First-principles data

HI in P213 / r2SCAN+rVV10 / calculated minimum direct band gap 4.41 eV
Be<sub>2</sub>TiO<sub>4</sub> in P2<sub>1</sub>2<sub>1</sub>2 / HSE06 / calculated minimum direct band gap 4.58 eV